Formula; Symmetry; Method; Result
hexagonal Ti4PbC2Se; P-6m2, no. 187; r²SCAN; conventional cell volume (8 atoms) 116.4 Å³
orthorhombic yttrium indium nitride Y3InN4; Pmmm, no. 47; PET-OMAD-S (machine-learned potential); unit cell volume (8 atoms) 111.1 Å³
monoclinic thallium silver telluride Tl3AgTe2; P21/c, no. 14; r2SCAN+rVV10; volume of the unit cell (Z = 4) 733.4 Å³
Ba2HgAsSb; P21/m; HSE06; "unit cell volume 372.2 Å³; number of formula units Z 2"
monoclinic InSnI2Br; Cm, no. 8; HSE06; "volume of the unit cell 854.9 Å³; number of formula units Z 4; volume per atom 42.74 Å³"
triclinic trisodium hexafluoromanganate; P-1, no. 2; r2SCAN+U; "unit cell volume 246.4 Å³; number of atoms in the cell 20"
tetragonal ordered Ba0.5Sr0.5WO4; I-4, no. 82; PBEsol; "cell volume 370.5 Å³; number of atoms in the cell 24; volume per atom 15.44 Å³"
CdHgZn8S2Te8; Cm; Stillinger-Weber (force field); "volume of the conventional unit cell (40 atoms) 1095 Å³; volume per atom 27.38 Å³"